DFT results

compound & space group & theory & density of states effective mass for electrons [m_e] & effective density of states at the conduction band edge at 300 K [per cm³] & energy distance from the lowest conduction band to the next [eV] & effective mass of a hole (m*$_h$) [m_e] & hole DOS effective mass [m_e] & hole effective density of states (Nv) at 300 K [per cm³] \\
\hline
cesium thallium scandium fluoride Cs$_2$TlSc$_3$F$_{12}$ & R$\bar{3}$m, No. 166 & r2SCAN & 11 & 9.8e+20 & 0.00 & 8.7 & 16 & 1.6e+21 \\
Ac1 Co1 O6 Se1 & P312, No. 149 & r2SCAN+U & 3.0 & 1.3e+20 & 0.42 & 3.7 & 5.2 & 2.9e+20 \\